GePbCSn in P-4m2 was studied in DFT (LDA), where its unit cell volume equals 172.6 Å³, its number of formula units Z equals 2 and its volume per atom equals 21.57 Å³.
Within DFT-PBEsol, monoclinic Pd2Pt3Ba8 in C2/m is found to have a cell volume V (Z = 2) of 991.5 Å³.
SbOBr in P4/nmm was studied in r2SCAN+D4, where its unit-cell volume (6 atoms) equals 120.4 Å³ and its volume per atom equals 20.06 Å³.
Within DFT-r2SCAN, orthorhombic TcSb2 in Pnnm is found to have a cell volume (Z = 2) of 134.6 Å³.
monoclinic Cu3Ni2 in C2/m was studied in r2SCAN+rVV10, where its unit cell volume (Z = 2) equals 108.4 Å³.
orthorhombic InCa2 in Pnma was studied in DFT-r2SCAN, where its cell volume V (12 atoms) equals 386.6 Å³.
ScVB4 in P6/mmm was studied in r2SCAN+SOC, where its volume of the conventional unit cell (Z = 1) equals 52.61 Å³ and its volume per atom equals 8.768 Å³.
tetragonal In2TeS4 in I-4 was studied in r2SCAN+rVV10, where its unit cell volume equals 367.9 Å³ and its number of formula units Z equals 2.
Within rev-vdW-DF2, monoclinic As15F79CO in Cm is found to have a cell volume V (Z = 2) of 2911 Å³.
tetragonal SnMgSb2 in I-42d was studied in HSE06+D3, where its unit-cell volume equals 526.2 Å³ and its number of atoms in the cell equals 16.
tetragonal Ag2ScO4 in I41/a was studied in PET-OMat-S (machine-learned potential), where its unit cell volume equals 332.5 Å³ and its number of atoms in the cell equals 28.
Within r2SCAN+D3(BJ), InSbSeTe2 in R3m is found to have a unit cell volume (hexagonal axes, 15 atoms) of 451.5 Å³.
Within r2SCAN+rVV10, Ga2CrS4 in C2/m is found to have a unit cell volume (14 atoms) of 281.5 Å³.
tetragonal lanthanum orthoniobate (LaNbO4) in P-4m2 was studied in AM05, where its volume of the conventional unit cell (6 atoms) equals 74.69 Å³.
Within DFT-r2SCAN, hexagonal Ta4CN3 in P-6m2 is found to have a volume of the conventional unit cell of 173.8 Å³ and a number of atoms in the cell of 16.
Within optB88-vdW, rhombohedral ZnZr2N in R-3m is found to have a volume of the unit cell (hexagonal axes, 12 atoms) of 194.1 Å³.
monoclinic SnLa4AsSe2 in P2/m was studied in r2SCAN+rVV10, where its volume of the conventional unit cell (8 atoms) equals 243.6 Å³.
Within GFN1-xTB (tight binding), tetragonal ordered Si0.5Ge0.25Sn0.25 in P-4m2 is found to have a unit cell volume of 99.78 Å³, a number of atoms in the cell of 4 and a volume per atom of 24.95 Å³.
Within DFT-r2SCAN, orthorhombic ordered Mg0.5Cd0.5Te in Pmn21 is found to have a unit cell volume (8 atoms) of 276.3 Å³.
hexagonal CuTa6P2 in P-62m was studied in DFT-HSE06, where its cell volume equals 141.8 Å³, its number of atoms in the cell equals 9 and its volume per atom equals 15.75 Å³.
monoclinic RuMn2Co3O8 in C2/m was studied in PBE+U, where its volume of the conventional unit cell equals 312.5 Å³ and its number of formula units Z equals 2.
Within AM05, monoclinic TaInSr2O6 in C2/m is found to have a volume of the unit cell (Z = 2) of 268.7 Å³.
Within DFT-r2SCAN, orthorhombic CrMoO6 in Amm2 is found to have a volume of the unit cell of 226.6 Å³ and a number of atoms in the cell of 16.
Within DFT-r2SCAN, RbTlAlF5 in Pmmm is found to have a cell volume V (8 atoms) of 144.8 Å³ and a volume per atom of 18.10 Å³.